Calculated properties

Task: estimate the r2SCAN with HSE06 band edges result for the fluorine self-interstitial (F(i)) in CaF4Sr (space group No. 166) (in the growth limit that most favours this defect).
Answer: formation energy at the VBM for charge state 0 1.63 eV and formation energy at the VBM for charge state -1 3.59 eV

Task: estimate the r2SCAN with HSE06 band edges result for Fe on Ta's site in SrGaTaO5 (space group C2/c) (in the growth that favours it most).
Answer: formation energy at the VBM for charge state 0 1.96 eV, formation energy at the VBM for charge state -1 4.12 eV, formation energy at the VBM for charge state -2 6.55 eV and formation energy at the VBM for charge state -3 11.42 eV